FeO₄Ta (P2/c) | LAK (remark: other calculations of this phase find no net moment) | total magnetic moment 5.00 μB per formula unit
Co₃Mn₃Ni₂ (P4mm) | PBEsol (remark: doubtful; another spin order may be lower) | magnetic moment 4.11 μB per formula unit